Calculated properties

α-lithium antimonide (Li3Sb); r²SCAN; vibrational contribution to the entropy at 50 K: 10.8 J/(mol K); vibrational contribution to the entropy at 100 K: 33.6 J/(mol K); vibrational contribution to the entropy at 200 K: 77.2 J/(mol K); vibrational contribution to the entropy at 298 K: 110.0 J/(mol K); vibrational contribution to the entropy at 600 K: 175.2 J/(mol K); vibrational contribution to the entropy at 1000 K: 225.2 J/(mol K)
ZrCrSi<sub>2</sub> [Immm, #71]; r²SCAN; formation energy relative to the convex hull: 37 meV per atom; E<sub>coh</sub>: 5.20 eV/atom; density of states at the Fermi energy: 0.38 per eV per atom; band-structure Sommerfeld coefficient γ<sub>band</sub>: 3.64 mJ/(mol K²); D<sub>calc</sub>: 5.51 g/cc
Sc<sub>5</sub>SbSe<sub>5</sub> [C2/m, #12]; r²SCAN; formation energy relative to the convex hull: 38 meV per atom; E<sub>coh</sub>: 4.97 eV/atom; density of states at the Fermi energy: 0.37 per eV per atom; band-structure Sommerfeld coefficient γ<sub>band</sub>: 9.7 mJ/(mol K²); D<sub>calc</sub>: 4.87 g/cc; energy of formation including the spin-orbit interaction: -1.761 eV/atom
infinite-layer CaCuO<sub>2</sub>; PBEsol+DMFT; Sommerfeld coefficient γ: 3.836 mJ/(mol K²)
Zr<sub>2</sub>FeAg [P4/mmm, #123]; r²SCAN; formation energy relative to the convex hull: 95 meV per atom; E<sub>coh</sub>: 4.78 eV/atom; density of states at the Fermi energy: 0.84 per eV per atom; band-structure Sommerfeld coefficient γ<sub>band</sub>: 7.96 mJ/(mol K²); D<sub>calc</sub>: 7.79 g/cc
Mo2IrB2 [Pnnm]; r²SCAN; formation energy relative to the convex hull: 43 meV per atom; E<sub>coh</sub>: 6.58 eV/atom; density of states at the Fermi energy: 0.47 per eV per atom; band-structure Sommerfeld coefficient γ<sub>band</sub>: 5.55 mJ/(mol K²); D<sub>calc</sub>: 12.04 g/cc; energy of formation including the spin-orbit interaction: -0.426 eV/atom
Fe<sub>2</sub>Co [Cmmm, #65]; r²SCAN; heat capacity at constant volume (50 K): 7.2 J/(mol K); heat capacity at constant volume (100 K): 32.7 J/(mol K); heat capacity at constant volume (200 K): 59.1 J/(mol K); heat capacity at constant volume (298 K): 67.2 J/(mol K); heat capacity at constant volume (600 K): 72.9 J/(mol K); heat capacity at constant volume (1000 K): 74.1 J/(mol K)
orthorhombic MoRuP; r²SCAN; vibrational contribution to the entropy at 50 K: 3.6 J/(mol K); vibrational contribution to the entropy at 100 K: 18.3 J/(mol K); vibrational contribution to the entropy at 200 K: 50.4 J/(mol K); vibrational contribution to the entropy at 298 K: 75.3 J/(mol K); vibrational contribution to the entropy at 600 K: 124.2 J/(mol K); vibrational contribution to the entropy at 1000 K: 161.7 J/(mol K)
nickel silver nitride (Ni3AgN) [Pm-3m, No. 221], biaxially strained by -3% in the (001) plane; PBEsol+DMFT; Sommerfeld coefficient γ: 25.465 mJ/(mol K²)
Ir<sub>2</sub>Al<sub>9</sub> [P2<sub>1</sub>/c, #14]; r²SCAN; heat capacity at constant volume (50 K): 45 J/(mol K); heat capacity at constant volume (100 K): 129 J/(mol K); heat capacity at constant volume (200 K): 214 J/(mol K); heat capacity at constant volume (298 K): 244 J/(mol K); heat capacity at constant volume (600 K): 266 J/(mol K); heat capacity at constant volume (1000 K): 272 J/(mol K)
ZnMn<sub>3</sub>Cr<sub>8</sub>S<sub>16</sub> [R3m, #160]; r²SCAN; heat capacity at constant volume (50 K): 90 J/(mol K); heat capacity at constant volume (100 K): 291 J/(mol K); heat capacity at constant volume (200 K): 532 J/(mol K); heat capacity at constant volume (298 K): 613 J/(mol K); heat capacity at constant volume (600 K): 675 J/(mol K); heat capacity at constant volume (1000 K): 692 J/(mol K)
CaAgIn [P-62m, #189]; r²SCAN; formation energy relative to the convex hull: 19 meV per atom; E<sub>coh</sub>: 2.89 eV/atom; density of states at the Fermi energy: 0.53 per eV per atom; band-structure Sommerfeld coefficient γ<sub>band</sub>: 3.75 mJ/(mol K²); D<sub>calc</sub>: 5.96 g/cc
ZrV2C2 [R-3m]; PBEsol+DMFT; Sommerfeld coefficient γ: 6.085 mJ/(mol K²)
CsCl-type sodium fluoride (NaF); PBEsol, harmonic; ratio of upper to lower edge frequency of the lowest phonon band gap (PBEsol, 1 if no gap): 1; ZPE (PBEsol): 36.3 meV per atom; vibrational entropy at 298 K (PBEsol): 60.2 J/(mol K) [measured: NaF (Fm-3m): standard entropy = 12.3 cal/(mol K) (298 K)]
C15 ZrFe2 [Fd-3m]; PBEsol+DMFT; Sommerfeld coefficient γ: 34.44 mJ/(mol K²)
a-Ge<sub>28</sub>Sb<sub>7</sub>Si<sub>6</sub>Te<sub>59</sub>; r2SCAN+rVV10 (remark: a learned potential made the glass); S<sub>vib</sub> at room temperature: 5.52 k_B per atom; ZPE: 21.8 meV per atom
sodium bis(oxalato)borate (NaBC4O8) [Cmcm, #63]; r²SCAN; heat capacity at constant volume (50 K): 42 J/(mol K); heat capacity at constant volume (100 K): 88 J/(mol K); heat capacity at constant volume (200 K): 147 J/(mol K); heat capacity at constant volume (298 K): 192 J/(mol K); heat capacity at constant volume (600 K): 272 J/(mol K); heat capacity at constant volume (1000 K): 314 J/(mol K)
InSn<sub>5</sub> [Cmmm, #65]; r²SCAN; formation energy relative to the convex hull: 199 meV per atom; E<sub>coh</sub>: 2.92 eV/atom; density of states at the Fermi energy: 0.54 per eV per atom; band-structure Sommerfeld coefficient γ<sub>band</sub>: 7.62 mJ/(mol K²); D<sub>calc</sub>: 7.24 g/cc; energy of formation including the spin-orbit interaction: 0.204 eV/atom
HgP<sub>2</sub> [Pna2<sub>1</sub>, #33]; r²SCAN; lowest zone-center optical phonon frequency (negative if imaginary): 41.63 1/cm; average linear thermal expansion coefficient at room temperature: 10.13 ppm/°C; Grüneisen parameter at room temperature: 1.199; heat capacity C<sub>p</sub> at room temperature: 66.75 J/(mol K); 298.15 K entropy: 99.00 J/(mol K)
Ti<sub>2</sub>ZrC [P6<sub>3</sub>/mmc, #194]; PBEsol+DMFT; Sommerfeld coefficient γ: 6.804 mJ/(mol K²)
La<sub>3</sub>Y<sub>2</sub>Sb<sub>3</sub> [P6<sub>3</sub>/mcm, #193]; r2SCAN+rVV10; formation energy relative to the convex hull: 33 meV per atom; E<sub>coh</sub>: 4.85 eV/atom; density of states at the Fermi energy: 0.74 per eV per atom; band-structure Sommerfeld coefficient γ<sub>band</sub>: 14.00 mJ/(mol K²); D<sub>calc</sub>: 6.50 g/cc; energy of formation including the spin-orbit interaction: -1.135 eV/atom
Li<sub>2</sub>CrTiSe<sub>4</sub> [P2/m, #10]; r²SCAN; formation energy relative to the convex hull: 33 meV per atom; E<sub>coh</sub>: 3.92 eV/atom; density of states at the Fermi energy: 0.28 per eV per atom; band-structure Sommerfeld coefficient γ<sub>band</sub>: 5.20 mJ/(mol K²); D<sub>calc</sub>: 4.71 g/cc
ZrCo<sub>2</sub>P<sub>2</sub> [I4/mmm, #139]; PBEsol+DMFT; Sommerfeld coefficient γ: 20.315 mJ/(mol K²)
Sc2Mg2InGa [P-6m2]; r²SCAN; formation energy relative to the convex hull: 47 meV per atom; E<sub>coh</sub>: 3.17 eV/atom; density of states at the Fermi energy: 0.62 per eV per atom; band-structure Sommerfeld coefficient γ<sub>band</sub>: 8.76 mJ/(mol K²); D<sub>calc</sub>: 4.27 g/cc
Hf<sub>3</sub>ScCo<sub>2</sub> [Fmm2, #42]; PBEsol+DMFT; Sommerfeld coefficient γ: 14.976 mJ/(mol K²)
V<sub>2</sub>AuS<sub>4</sub> [Imm2, #44]; PBEsol+DMFT; Sommerfeld coefficient γ: 18.585 mJ/(mol K²)
W<sub>8</sub>CoNi [P4/n, #85], superlattice with a 2 + 2 repeat; PBEsol+DMFT; Sommerfeld coefficient γ: 46.06 mJ/(mol K²)
Fe<sub>4</sub>Ni<sub>7</sub>Pt [P-1, #2]; r²SCAN; formation energy relative to the convex hull: 75 meV per atom; E<sub>coh</sub>: 4.84 eV/atom; density of states at the Fermi energy: 0.73 per eV per atom; band-structure Sommerfeld coefficient γ<sub>band</sub>: 20.8 mJ/(mol K²); D<sub>calc</sub>: 10 g/cc; energy of formation including the spin-orbit interaction: -0.093 eV/atom
PdAgO<sub>2</sub> [R-3m, #166]; PBEsol+DMFT; Sommerfeld coefficient γ: 19.288 mJ/(mol K²)
Hf<sub>2</sub>Cu<sub>3</sub>Ag [P4mm, #99]; r²SCAN; formation energy relative to the convex hull: 92 meV per atom; E<sub>coh</sub>: 4.61 eV/atom; density of states at the Fermi energy: 0.33 per eV per atom; band-structure Sommerfeld coefficient γ<sub>band</sub>: 4.68 mJ/(mol K²); D<sub>calc</sub>: 11.5 g/cc; energy of formation including the spin-orbit interaction: -0.068 eV/atom
Rb<sub>2</sub>BaPt<sub>2</sub>(CN)<sub>8</sub> [P4/mmm, #123]; r²SCAN; vibrational contribution to the entropy at 50 K: 103 J/(mol K); vibrational contribution to the entropy at 100 K: 233 J/(mol K); vibrational contribution to the entropy at 200 K: 430 J/(mol K); vibrational contribution to the entropy at 298 K: 575 J/(mol K); vibrational contribution to the entropy at 600 K: 869 J/(mol K); vibrational contribution to the entropy at 1000 K: 1107 J/(mol K)
Nb<sub>12</sub>IrAl<sub>3</sub> [Pmmm, #47]; r²SCAN; formation energy relative to the convex hull: 10 meV per atom; E<sub>coh</sub>: 6.26 eV/atom; density of states at the Fermi energy: 0.97 per eV per atom; band-structure Sommerfeld coefficient γ<sub>band</sub>: 36.5 mJ/(mol K²); D<sub>calc</sub>: 8.33 g/cc; energy of formation including the spin-orbit interaction: -0.316 eV/atom